Calculated properties

With r2SCAN+rVV10, we obtain for Ta2WVTe8 (No. 156) (-1.6% biaxial strain in the (0001) plane) a volume of 26.2 A^3/atom.